DFT results

Q: What does DFT (PBEsol) give for Al₃Ti₂N₃O₄ [No. 119]?
A: The volume of the unit cell is 257.0 Å³ and the number of formula units Z is 2.

Q: What does PET-OMat-S (machine-learned potential) give for TaW₂S₄ [No. 12]?
A: The volume of the unit cell (Z = 2) is 232.8 Å³ and the volume per atom is 16.63 Å³.

Task: estimate the DFT (PBEsol) result for TaNb₂P₃ [No. 71].
Answer: volume of the unit cell (Z = 2) 191.3 Å³

Q: What does DFT (r2SCAN) give for GeP4 [P21/c]?
A: The volume of the unit cell (10 atoms) is 197.5 Å³.

Q: What does r2SCAN+D3(BJ) give for C₆H₉N₃S₂ [No. 4]?
A: The volume of the unit cell (40 atoms) is 451.2 Å³.

Task: estimate the DFT (PBEsol) result for white tin (Sn).
Answer: volume of the unit cell 106.7 Å³, number of atoms in the cell 4 and volume per atom 26.68 Å³

Q: What does MACE-MPA-0 (machine-learned potential) give for CaCdAsI [No. 25]?
A: The volume of the unit cell is 153.8 Å³ and the number of formula units Z is 1.

Task: estimate the hybrid DFT (HSE06) result for ScRhCoCd [Imm2] (remark: doubtful).
Answer: volume of the unit cell 132.8 Å³ and number of atoms in the cell 8